DFT results

CoRh<sub>5</sub> (P2/m) / DFT-r2SCAN / nearest neighbours (Co–Rh) 2.62 Å / nearest neighbours (Rh–Rh) 2.64 Å
LaAu<sub>2</sub>GaGe (P4/nmm) / DFT-r2SCAN / nearest neighbours (Au–Ge) 2.51 Å / nearest neighbours (Au–Ga) 2.59 Å / nearest neighbours (La–Ge) 3.33 Å
CaAgAu<sub>2</sub>Zn<sub>4</sub> (R-3m) / DFT-r2SCAN / nearest neighbours (Au–Zn) 2.55 Å / nearest neighbours (Ag–Zn) 2.60 Å / nearest neighbours (Ca–Zn) 3.13 Å
Cu<sub>6</sub>ZnFe<sub>2</sub>Sn<sub>3</sub>S<sub>12</sub> (I-4) / DFT-r2SCAN / nearest neighbours (Cu–S) 2.30 Å / nearest neighbours (Fe–S) 2.32 Å / nearest neighbours (Zn–S) 2.34 Å / nearest neighbours (Sn–S) 2.44 Å
Ag<sub>2</sub>PuBr<sub>8</sub> (C2/m) / r2SCAN+rVV10 / nearest neighbours (Br–Br) 2.36 Å / nearest neighbours (Ag–Br) 2.61 Å / nearest neighbours (Pu–Br) 2.76 Å
ZrNiCd (Cmcm) / DFT-r2SCAN / nearest neighbours (Ni–Ni) 2.49 Å / nearest neighbours (Ni–Cd) 2.64 Å / nearest neighbours (Zr–Ni) 2.66 Å
Cs2LaTa6O3Br15 (P-31c) / r2SCAN+rVV10 / nearest neighbours (Ta–O) 1.97 Å / nearest neighbours (La–O) 2.53 Å / nearest neighbours (Ta–Br) 2.60 Å / nearest neighbours (Cs–Br) 3.63 Å
PtNb<sub>8</sub>S<sub>20</sub> (C2/m) / r2SCAN+rVV10 / nearest neighbours (S–S) 2.06 Å / nearest neighbours (Pt–S) 2.32 Å / nearest neighbours (Nb–S) 2.45 Å
RbKBr<sub>2</sub> (P4/mmm) / r2SCAN+rVV10 / nearest neighbours (K–Br) 3.35 Å / nearest neighbours (Rb–Br) 3.35 Å
DyHI<sub>2</sub> (R3m) / r2SCAN+rVV10 / nearest neighbours (Dy–H) 2.29 Å / nearest neighbours (Dy–I) 3.11 Å
WMoS4 (Amm2) / r2SCAN+rVV10 / nearest neighbours (W–S) 2.40 Å / nearest neighbours (Mo–S) 2.41 Å
Zr<sub>4</sub>AlSi (P4/mcc) / DFT-r2SCAN / nearest neighbours (Al–Al) 2.69 Å / nearest neighbours (Si–Si) 2.69 Å / nearest neighbours (Zr–Si) 2.83 Å
CaLaCuAg (F-43m) / DFT-r2SCAN / nearest neighbours (Ca–Cu) 3.18 Å / nearest neighbours (La–Ag) 3.18 Å / nearest neighbours (La–Cu) 3.18 Å
K4InNp3S8 (R-3m) / r2SCAN+rVV10 / nearest neighbours (In–S) 2.73 Å / nearest neighbours (Np–S) 2.80 Å / nearest neighbours (K–S) 3.17 Å
RbSmP<sub>4</sub>O<sub>12</sub> (C2/c) / DFT-r2SCAN / nearest neighbours (P–O) 1.48 Å / nearest neighbours (Sm–O) 2.40 Å / nearest neighbours (Rb–O) 2.88 Å
HfNbIr<sub>2</sub> (P4/mmm) / DFT-r2SCAN / nearest neighbours (Hf–Ir) 2.81 Å / nearest neighbours (Nb–Ir) 2.82 Å